Within HSE06, tetragonal PbTiO3 (P4mm) (+1.5% uniaxial strain along [110]) is found to have a computed band gap of 2.94 eV.
Within HSE06, ordered Ga0.75Al0.25P0.5As0.5 (P3m1) (+1.6% uniaxial strain along [1-100]) is found to have a computed band gap of 1.69 eV.
Within r²SCAN, MgPt2In (P4/mmm) is found to have a computed band gap of 0.00 eV.
Within HSE06, La3IrSn3 (C2/m) is found to have a computed band gap of 0.00 eV.
Tl3U2NpTe6 (C2/m) was studied in HSE06, where its computed band gap equals 1.00 eV.
Within DD-RSH-CAM with spin-orbit coupling, Cd2ZnS3 (Imm2) is found to have a computed band gap of 2.95 eV.
the HT-TiPtGe (010) surface (Pnma) (5.8 Å film) was studied in HSE06, where its computed band gap equals 0.00 eV.
Within r²SCAN, CaWO4 (C2/c) is found to have a computed band gap of 3.83 eV.
Within HSE06, PdAl2O4 (I-42d) is found to have a computed band gap of 2.83 eV.
ZnAl2GeN4 (Pmn2_1) was studied in r²SCAN, where its computed band gap equals 3.52 eV.
Within LDA, a nanosheet of ordered SnS0.5Se1.5 (Pmn2_1) (1 layer) is found to have a computed band gap of 0.80 eV.
Within TASK, Li2In2SiS6 (Cc) is found to have a computed band gap of 3.58 eV. In the lab, Li2In2SiS6 (Cc) shows a band gap of 3.61 eV.
Within r²SCAN+D4, TiSb2S5 (C2/m) is found to have a computed band gap of 0.00 eV.
Within HISS, Cs5P5Se12 (P-4) (on the r2SCAN+rVV10 structure) is found to have a computed band gap of 2.51 eV. As measured, it has an optical gap of 2.17 eV (approximate absorption edge).
ErH3 (Fm-3m) was studied in HSE06 (remark: 4f levels left out), where its computed band gap equals 0.00 eV.
FrBiBr6 (R-3) (+2.25% biaxial strain in the (11-20) plane) was studied in mBEEF, where its computed band gap equals 0.63 eV.
Within HSE06, Cs2LaPrSe4 (P2/m) (remark: 4f levels left out) is found to have a computed band gap of 2.73 eV.
Zr5Sb4 (P6_3/mcm) was studied in r²SCAN, where its computed band gap equals 0.00 eV.
the Au3Ag2In2 (001) surface (P-1) (6.6 Å film) was studied in r²SCAN, where its computed band gap equals 0.00 eV.
Within HSE06, Cs4Sb2S5 (Cm) is found to have a computed band gap of 3.10 eV.
Within HSE06, CaIrTeO6 (P-31c) is found to have a computed band gap of 1.67 eV.
Within r²SCAN, In6O8(O2) (P2_1/c) is found to have a computed band gap of 1.10 eV.
RaH2 (P6_3/mmc) was studied in r²SCAN, where its computed band gap equals 2.45 eV.
Within HSE06, Ca3ScSe4 (Cmmm) is found to have a computed band gap of 0.00 eV.